Simulation summary

| Formula | Space group | Method | S_vib(50 K) [J/(mol K)] | S_vib(100 K) [J/(mol K)] | S_vib(200 K) [J/(mol K)] | S_vib(298 K) [J/(mol K)] | S_vib(600 K) [J/(mol K)] | S_vib(1000 K) [J/(mol K)] | expt. |
|---|---|---|---|---|---|---|---|---|---|
| Ni2MgP | Pnma, no. 62 | r2SCAN | 5.6 | 26.0 | 69.6 | 103.2 | 168.4 | 218.4 | - |
| YSiO | R-3m, no. 166 | r2SCAN | 3.0 | 14.7 | 42.0 | 64.8 | 112.2 | 149.4 | - |
| InMnZnS4 | Imma, no. 74 | r2SCAN | 20.3 | 66.5 | 151.9 | 212.8 | 329.7 | 417.2 | - |
| SbO5As | P212121, no. 19 | r2SCAN | 7.7 | 29.4 | 79.1 | 122.5 | 221.2 | 303.8 | - |
| Fe4ZrSi2 | Pnnm, no. 58 | r2SCAN | 8.4 | 41.3 | 116.2 | 174.3 | 288.4 | 375.2 | - |
| RuTmSi | Pnma, no. 62 | r2SCAN | 9.3 | 31.5 | 69.3 | 95.7 | 145.8 | 183.6 | - |
| Nb | Im-3m | r2SCAN | 4.1 | 13.2 | 27.5 | 36.9 | 53.9 | 66.6 | standard entropy 36.5 J/(mol K) (bcc, 298 K, uncertain) |
| Li2AlO4B | P21/c, no. 14 | r2SCAN | 4.0 | 19.2 | 61.6 | 104.0 | 208.8 | 300.8 | - |
| Cr3MnMg2S8 | R-3m, no. 166 | r2SCAN | 20 | 84 | 231 | 346 | 574 | 749 | - |
| CrYSeO6 | P-31c, no. 163 | r2SCAN+U | 6.3 | 28.8 | 85.5 | 141.3 | 270.9 | 378.9 | - |
| C18H20MnN4O8 | P-1, no. 2 | r2SCAN+rVV10 | 71 | 189 | 398 | 571 | 1025 | 1489 | - |
| ZnCaBaP2 | Cmc21, no. 36 | r2SCAN+rVV10 | 19.5 | 59.0 | 124.5 | 169.5 | 254.0 | 317.0 | - |
| CoInTiS3 | P21/m | r2SCAN+rVV10 | 27.0 | 67.2 | 138.0 | 190.2 | 289.2 | 364.8 | - |
| HgZnS2 | Cm | r2SCAN | 30.4 | 62.4 | 112.8 | 148.4 | 215.2 | 265.2 | - |
| Cr4AlCuTe8 | F-43m, no. 216 | r2SCAN+rVV10 | 64 | 188 | 381 | 508 | 746 | 923 | - |
| Ag2KPS4 | I-42m, no. 121 | r2SCAN | 55.2 | 122.4 | 220.8 | 289.6 | 420.8 | 520.8 | - |